Q: What does BEEF-vdW give for Cd2ScPd3 (P4/mmm)?
A: The unit cell volume (Z = 1) is 109.1 Å³.

Task: estimate the HSE06 result for orthorhombic ZrV2O4 (Imma, no. 74).
Answer: unit-cell volume (28 atoms) 293.2 Å³

Q: What does PBE give for FeCo2Mn (P4mm) (remark: doubtful)?
A: The unit cell volume is 43.81 Å³ and the number of atoms in the cell is 4.

Q: What does r²SCAN give for Y5Ni2Ag (I4/mcm)?
A: The unit cell volume (32 atoms) is 769.6 Å³.

Q: What does vdW-DF3-opt2 give for trigonal La3YS6 (P3m1, no. 156)?
A: The volume of the unit cell is 253.9 Å³, the number of atoms in the cell is 10 and the volume per atom is 25.39 Å³.

Q: What does r2SCAN+rVV10 give for monoclinic Zr4TeS11 (Pm, no. 6)?
A: The cell volume is 345.9 Å³ and the number of formula units Z is 1.

Q: What does MS-B86bl give for tetragonal Mn4CP (I422, no. 97)?
A: The unit cell volume is 125.0 Å³, the number of formula units Z is 2 and the volume per atom is 10.42 Å³.

Task: estimate the CHGNet 0.3.0 (machine-learned potential) result for rock-salt silver bromide (Fm-3m, no. 225).
Answer: unit-cell volume 202.7 Å³ and number of formula units Z 4

Q: What does r²SCAN give for hexagonal Li2MgTi3Sb2Te3 (P63mc, no. 186)?
A: The unit-cell volume (22 atoms) is 547.1 Å³.

Task: estimate the B3LYP result for chalcopyrite zinc silicon phosphide (I-42d, no. 122).
Answer: cell volume 316.0 Å³ and number of atoms in the cell 16

Q: What does GFN1-xTB (tight binding) give for B2NP (Cmm2)?
A: The unit cell volume (8 atoms) is 101.9 Å³ and the volume per atom is 12.74 Å³.

Q: What does r²SCAN give for trigonal CdZn2Bi2 (P-3m1, no. 164)?
A: The conventional cell volume (5 atoms) is 130.4 Å³.